First-principles data

1. GaIn6P7 (space group R3m), -2.4% biaxial strain in the (0001) plane: PET-OMat-S (machine-learned potential) total energy per atom referenced to zero strain 12.39 meV per atom, average in-plane stress (tensile positive) -3.356 GPa